Simulation summary

Formula & Symmetry & Theory & Result \\
\hline
copper silicide (Cu8Si) & No. 139 & GFN1-xTB (tight binding) & conventional cell volume (18 atoms) 250.1 Å³ \\
lead ruthenium tin oxide (Pb2RuSnO6) & No. 123 & SevenNet-0 (machine-learned potential) & conventional cell volume 134.6 Å³; number of formula units Z 1 \\